formula	symmetry	method	theoretical min. direct gap [eV]
MgSn2O3	C2/m	LDA	2.091